First-principles data

Task: estimate the r2SCAN meta-GGA result for Mn₂Co₂GeSi (Pmc2₁).
Answer: magnetic moment 8.0 μB per formula unit

Q: What does r²SCAN+rVV10 give for Li2ZnCl4 (Fd-3m)?
A: The magnetic moment is 0.00 μB per formula unit.

Task: estimate the r²SCANh result for In14Ga13As2P27 (R3).
Answer: magnetic moment 0.00 μB per formula unit

Task: estimate the r2SCAN meta-GGA result for SrLaCuRuO₆ (Pc).
Answer: magnetic moment 0.00 μB per formula unit

Task: estimate the r2SCAN meta-GGA result for Ti₂Be₃Si (Pmna).
Answer: magnetic moment 0.00 μB per formula unit

Task: estimate the DFT (PBEsol) result for NpPd2Ge2 (P4/nmm).
Answer: magnetic moment 0.00 μB per formula unit

Q: What does r2SCAN meta-GGA give for rhombohedral bismuth ferrite?
A: The magnetic moment is 0.00 μB per formula unit.

Q: What does r²SCAN0 give for LiMgFeO₃ (Imm2)?
A: The magnetic moment is 0.00 μB per formula unit.

Q: What does r2SCAN meta-GGA give for Fe3NiIr4 (I4/mmm)?
A: The magnetic moment is 0.00 μB per formula unit.

Q: What does mBEEF give for TaMn₄PtC₂ (Immm) (remark: another spin order may be lower)?
A: The magnetic moment is 5.42 μB per formula unit.

Q: What does r2SCAN meta-GGA give for Rb₃CrO₃ (P6₃/mcm)?
A: The magnetic moment is 0.00 μB per formula unit.

Q: What does optB88-vdW give for Ni₃CdGe₄O₈ (Pm) (remark: not the ground state)?
A: The magnetic moment is 5.99 μB per formula unit.